Computed values

According to DFT-r2SCAN, Mg$_{2}$Hf$_{2}$AsP$_{3}$ in Pm has a lowest optical phonon at the zone centre (negative if imaginary) of 64.58 cm⁻¹.

At the rVV10 level, SbS2 in C2/m shows a lowest optical phonon at the zone centre (negative if imaginary) of 33.26 cm⁻¹.

According to DFT-r2SCAN, MgCu$_{2}$Zn$_{2}$O$_{5}$ in R3m has a lowest optical phonon at the zone centre (negative if imaginary) of 52.85 cm⁻¹.

At the DFT-HSE06 level, SrTiSb in I4/mmm ((110) biaxial strain, ε = +0.5%) shows a lowest optical phonon at the zone centre (negative if imaginary) of 81.36 cm⁻¹.

According to DFT-PBEsol, LaY$_{2}$Sn in P4/mmm has a lowest optical phonon at the zone centre (negative if imaginary) of 79.27 cm⁻¹.

According to DFT-PBEsol, NbW$_{4}$Mo in C2/m (under 6 GPa) has a lowest optical phonon at the zone centre (negative if imaginary) of 154.3 cm⁻¹.